{"formula": "C14H8N2O4", "sg": "Pc", "xc": "r2SCAN+rVV10", "bulk modulus [GPa]": 13}
{"formula": "CaCo2GeN", "sg": "Cmcm", "xc": "r2SCAN+DMFT at 600 K with a fixed double counting", "magnetic ions' share of the states at the poorer edge of the gap by DMFT, taken as 0 if there is no gap or a wide band sets it [%]": 0.00}
{"formula": "Sr5Ca2", "sg": "C2/m", "xc": "HSE06", "density of states within about 0.4 eV of the Fermi level [states/eV per atom]": 0.996}
{"formula": "KTl", "sg": "Cmce", "case": "neutral K-site vacancy (next to 4 K and 6 Tl), 24-atom cell, Tl-rich", "xc": "r2SCAN", "formation energy [eV]": 0.69}
{"formula": "WO(P2O7)", "sg": "C2/m", "xc": "r2SCAN+rVV10", "density [g/cm³]": 4.65, "energy above competing phases [meV/atom]": -13, "cohesive energy [eV/atom]": 5.77}
{"formula": "Tm3Ir3Ga8", "sg": "Immm", "xc": "r2SCAN", "mean Bader charge (Tm) [e]": 1.64, "mean Bader charge (Ir) [e]": -1.30, "mean Bader charge (Ga) [e]": -0.13}
{"formula": "K2AgVS4", "sg": "Fddd", "case": "(010) surface plane, 12.8 Å film", "xc": "r2SCAN", "surface electron affinity [eV]": 3.92}
{"formula": "Ni4GeSi3", "sg": "P21/m", "case": "(001) surface plane, outermost layer Ge, subsurface Ni", "xc": "r2SCAN", "work function [eV]": 4.54}